DFT results

When AgPtTi (P4/nmm, No. 129) is calculated with HSE12s, the average DOS within approximately ±0.2 eV of the Fermi level is 0.323 states/eV per atom.
We ran optB86b-vdW on Nb$_3$TaCN$_3$ (P3m1, No. 156) and found that its average DOS within approximately ±0.2 eV of the Fermi level is 0.345 states/eV per atom.
We ran rVV10 on TiB (Pnma, No. 62) ((010) plane strained biaxially by +2.4%, remaining dimensions unchanged) and found that its average DOS within approximately ±0.2 eV of the Fermi level is 0.549 states/eV per atom, its total energy per atom referenced to zero strain is 18.80 meV atom⁻¹ and its mean in-plane stress σ$_∥$ (positive = tensile) is 11.08 GPa.
We ran HISS on TaBe$_2$ (P6/mmm, No. 191) (at the lattice parameters of Be$_2$Zr) and found that its average DOS within approximately ±0.2 eV of the Fermi level is 0.288 states/eV per atom and its mean Fermi speed is 6.565 10⁵ m/s.